orthorhombic Ca6Pt5Ag (No. 65) | DFT (r2SCAN) | EFG Vzz (Ag) 1.02 ×10²¹ V/m²